Calculated properties

We ran HSE06+BSE on ScAl3N4 (Pm) and found that its binding energy of the first direct exciton is 0.796 eV, its lowest bright exciton energy is 4.479 eV and its RI at 589 nm (incl. excitons) is 2.289.